Computed values

We ran rev-vdW-DF2 on beta-MoTe2 and found that its unit cell volume is 306.0 Å³ and its number of atoms in the cell is 12.
We ran r2SCAN on Sc6BTe5 (C2/m) and found that its cell volume is 579.1 Å³ and its number of atoms in the cell is 24.
We ran LAK on zincblende GaAs and found that its unit cell volume (Z = 4) is 191.1 Å³.
When SrMgCdInSn (C2) is calculated with HSE06, the unit cell volume is 278.5 Å³ and the number of formula units Z is 2.
We ran AM05 on WN (P63/mmc) and found that its volume of the conventional unit cell (Z = 4) is 79.87 Å³.
When MgAlSe2I (P2/m) is calculated with PBE+D3(BJ), the unit cell volume (Z = 1) is 136.1 Å³ and the volume per atom is 27.21 Å³.
When SiBr4 (I-42m) is calculated with rev-vdW-DF2, the unit cell volume is 334.5 Å³ and the number of atoms in the cell is 10.
We ran PBEsol on TiSnS4 (Imma) and found that its unit cell volume (Z = 4) is 508.5 Å³.
We ran r²SCAN+rVV10 on Cs4Ca3PuCl12 (Im-3m) and found that its cell volume V (Z = 2) is 1277 Å³ and its volume per atom is 31.92 Å³.
We ran PW91 on PtAs2 (Pa-3) and found that its unit-cell volume (12 atoms) is 223.9 Å³.
When KPt2Al2 (I4/mmm) is calculated with r2SCAN, the unit cell volume is 197.8 Å³ and the number of atoms in the cell is 10.
When Pd6SbTe2 (I4mm) is calculated with HISS, the unit cell volume is 340.8 Å³ and the number of atoms in the cell is 18.
When GdTi2Ir2 (I4/mmm) is calculated with PBEsol, the unit cell volume (10 atoms) is 188.8 Å³.
When Ni4O2(OH)3F (P2/m) is calculated with r²SCAN+U, the cell volume V is 442.0 Å³ and the number of formula units Z is 4.
When BaK2S2 (P-3m1) is calculated with MACE-MPA-0 (machine-learned potential), the cell volume is 166.5 Å³, the number of atoms in the cell is 5 and the volume per atom is 33.29 Å³.
We ran r²SCAN+rVV10 on HgPtTeO6 (P-31c) and found that its unit cell volume is 230.8 Å³ and its number of atoms in the cell is 18.
We ran MACE-MPA-0 (machine-learned potential) on TiV7O16 (P1) and found that its unit cell volume is 261.0 Å³, its number of formula units Z is 1 and its volume per atom is 10.87 Å³.
We ran PET-MAD-S 1.6 (machine-learned potential) on K2AgSbS4 (Fddd) and found that its unit-cell volume (64 atoms) is 1841 Å³.
We ran PBEsol on TiMoAuAl5 (Pmm2) and found that its volume of the conventional unit cell is 122.4 Å³, its number of atoms in the cell is 8 and its volume per atom is 15.30 Å³.
We ran HSE06 on BeHgSiSe4 (I-4) and found that its unit cell volume is 329.8 Å³ and its number of formula units Z is 2.
We ran r²SCAN+U on Sr3Co2O6 (C2/c) and found that its conventional cell volume is 556.2 Å³ and its number of atoms in the cell is 44.
We ran r2SCAN on BaAg2SnTe2SSe (P1) and found that its unit cell volume is 246.4 Å³ and its number of atoms in the cell is 8.
When Sc2SnO5 (P2_1/c) is calculated with r2SCAN, the unit cell volume (Z = 4) is 362.6 Å³ and the volume per atom is 11.33 Å³.
When AlHf2NbO8 (I-4m2) is calculated with SevenNet-l3i5 (machine-learned potential), the volume of the unit cell is 296.0 Å³ and the number of formula units Z is 2.